First-principles data

| crystal | symmetry | method | result |
|---|---|---|---|
| Hg3CdSe2Te2 | No. 160 | BEEF-vdW | cell volume V (hexagonal axes) 834.3 Å³; number of atoms in the cell 24 |
| CaIrRh | No. 74 | hybrid DFT (HSE06) | cell volume V 211.1 Å³; number of atoms in the cell 12; volume per atom 17.59 Å³ |
| Ho2ReO5 | No. 87 | DFT (r2SCAN) | cell volume V (32 atoms) 411.2 Å³ |
| AlYGaSn | No. 47 | DFT-LDA | cell volume V 81.71 Å³; number of formula units Z 1 |
| Zn5Cd3Te8 | P1 | bond-order (force field) | cell volume V 592.7 Å³; number of atoms in the cell 16; volume per atom 37.05 Å³ |
| Ga8P3As3Sb2 | No. 6 | DFT (PBEsol) | cell volume V 368.5 Å³; number of atoms in the cell 16 |
| TiAuAl | No. 216 | DFT-LDA | cell volume V (12 atoms) 215.3 Å³; volume per atom 17.94 Å³ |
| TiSeS | No. 74 | DFT (PBE) | cell volume V 513.7 Å³; number of atoms in the cell 24 |
| RbKCu2C4 | No. 115 | PET-OMAD-S (machine-learned potential) | cell volume V 183.9 Å³; number of formula units Z 1; volume per atom 22.99 Å³ |
| NaAlGe | No. 129 | MS2 | cell volume V 125.8 Å³; number of atoms in the cell 6 |
| CoGa2Se3 | No. 11 | r2SCAN+rVV10 | cell volume V (12 atoms) 290.6 Å³; volume per atom 24.22 Å³ |
| CdBe5S4Te2 | No. 156 | DFT (r2SCAN) | cell volume V 226.0 Å³; number of formula units Z 1 |